Calculated properties

The sulfur vacancy (V(S)) in monoclinic Ga2S3 (site 4a at 0.2 0.09 0.63, in the growth that favours it most) was studied in r2SCAN with HSE06 band edges, where its formation energy with the Fermi level at midgap equals 0.72 eV.
B2 Ta3 in No. 127 (at 600 K) was studied in r2SCAN meta-GGA, where its median free path of the heat carriers equals 130 nm, its median group velocity v_g of the heat carriers equals 2.3 km s⁻¹ and its median τ_ph (heat carriers) equals 56 ps.
Within r2SCAN meta-GGA, AgMnTiS4 in Imma is found to have a site-resolved magnetic moment (Ag) of -0.04 μ_B, a site-resolved magnetic moment (Mn) of 3.74 μ_B and a site-resolved magnetic moment (Ti) of 0.24 μ_B.
Within r2SCAN meta-GGA, Ta2Cr3Mn in R-3m is found to have a number of electrons in occupied 5d states per Ta atom of 4.0, a Ta 5d-band center vs. E_F (occupied states) of -2.42 eV, a number of electrons in occupied 3d states per Cr atom of 5.2, a Cr 3d-band center vs. E_F (occupied states) of -2.11 eV, a number of electrons in occupied 3d states per Mn atom of 5.7 and a Mn 3d-band center vs. E_F (occupied states) of -2.52 eV.
Within r2SCAN meta-GGA, PdRhF6 in R-3 is found to have a pressure coefficient of the band gap dE_g/dP of 16.2 meV/GPa, a theoretical hydrostatic deformation potential of the gap (dE_g/dlnV) of -0.85 eV, a theoretical logarithmic volume derivative of the minimum direct bandgap of -0.89 eV, a d ln M/d ln V of 1.18 and a bulk modulus B of 52.4 GPa.
KBaI2Br in Cmcm was studied in r2SCAN+rVV10, where its effective mass of holes in the c direction equals 1.7 m₀, its m*_h,a equals 2.7 m₀ and its hole effective mass along the b axis equals 4.1 m₀.
Within r2SCAN+rVV10 with HSE06 band edges, a Sc(0001)/ZrSiO4(100) (zircon structure) stack is found to have an n-type SBH of 1.27 eV.
ReTe2 in Pa-3 was studied in PET-OMat-S (machine-learned potential), where its enthalpy of formation equals 0.2 eV per atom.
Within r2SCAN meta-GGA, Al2 N1 Pt1 Ti3 in No. 227 is found to have an ε_1 at 633 nm of -3.4 and an imaginary dielectric function ε_2(633 nm) of 19.
Ta3 Ti1 V8 in No. 156 was studied in r2SCAN meta-GGA, where its DOS at E_F equals 1.21 per eV per atom.
a CuAlTe2(001) [I-42d]/MgGeAs2(001) [I-42d] junction, lattice match 2 was studied in r2SCAN+rVV10, where its W_sep equals 2.00 J/m² and its shortest interfacial contact distance equals 2.35 Å.
As1 Te2 in No. 62 was studied in r2SCAN+rVV10, where its imaginary part of the interband dielectric function at 3 eV equals 17 and its imaginary part of the interband dielectric function at 5 eV equals 4.9.
Within r2SCAN+rVV10, 46.9ZnO·41.3SnO2·11.7In2O3 glass (remark: a learned potential made the glass) is found to have a harmonic vibrational heat capacity per unit mass at 500 K of 0.470 J g⁻¹ K⁻¹ and a harmonic vibrational heat capacity per unit mass at 600 K of 0.484 J g⁻¹ K⁻¹.
Within r2SCAN+rVV10, Ag1 Ba1 Gd1 S3 in No. 63 (at 600 K) is found to have a frequency at 50% cumulative lattice thermal conductivity for 100 nm grains of 51 cm-1 and a frequency at 90% cumulative lattice thermal conductivity for 100 nm grains of 117 cm-1.
K1 S2 V1 in No. 15 was studied in r2SCAN+rVV10, where its energy above the convex hull equals 91 meV atom⁻¹, its cohesion energy equals 4.28 eV per atom and its density equals 2.52 g/cm³.
Within PET-MAD-S 1.6 (machine-learned potential), Hf1 O4 Sn1 in No. 65 (at 6 GPa) (remark: without LO-TO splitting) is found to have an ω_max(Γ) of 811 cm-1.
CdI2-type IrTe2 was studied in r2SCAN+rVV10, where its Fermi-level DOS projected onto Ir 5d orbitals (per eV per Ir atom) equals 0.45, its Fermi-level DOS projected onto Te 5s orbitals (per eV per Te atom) equals 0.013 and its Fermi-level DOS projected onto Te 5p orbitals (per eV per Te atom) equals 0.58.
Within DFT-LDA, Cd5STe4 in I-4 is found to have an enthalpy of formation of -0.4 eV per atom.
Within r2SCAN meta-GGA, Cu1 Ga2 Pt4 Y1 in No. 166 is found to have a ρλ product along the least favorable axis of 36.1 ×10⁻¹⁶ Ω m².
Nb2 Ni1 O6 in No. 2 was studied in r2SCAN+U, where its energy above the convex hull equals 79 meV atom⁻¹ and its density equals 5.06 g/cm³.
Within PBEsol+DMFT, Cu2CrGeSe4 in I-42m (on the lattice of Cu2CrSiSe4) is found to have a maximum long-time d-shell magnetic moment in the paramagnetic phase of 4.360 μ_B and a highest instantaneous on-site magnetic moment of the d electrons of 4.441 μ_B.
VMo in Cmmm was studied in r2SCAN meta-GGA, where its magnitude of the Mo quadrupole coupling constant equals 1.41 MHz and its highest-frequency Mo NQR line equals 0.374 MHz.
Au3 Ba1 Mg2 in No. 63 was studied in r2SCAN meta-GGA, where its reflectivity at 450 nm equals 57 %, its reflectivity at 550 nm equals 61 %, its reflectivity at 633 nm equals 65 % and its reflectivity at 650 nm equals 65 %.
Cu4 Rh1 Zr5 in No. 123 was studied in r2SCAN meta-GGA, where its plasma frequency equals 3.33 eV, its √⟨v_F²⟩ equals 3.33 ×10⁵ m/s, its interconnect figure of merit ρλ equals 16.2 ×10⁻¹⁶ Ω m², its lowest Drude plasma frequency equals 1.29 eV, its maximum plasma frequency equals 3.98 eV and its resistivity–mean free path product along the best axis equals 11.5 ×10⁻¹⁶ Ω m².